First-principles data

HfIrSi2 in Pmn21 was studied in PBE, where its volume of the conventional unit cell (Z = 2) equals 123.1 Å³.

Within HSE06+D3, trigonal PbSb4S7 in #164 is found to have a volume of the conventional unit cell (Z = 1) of 279.8 Å³.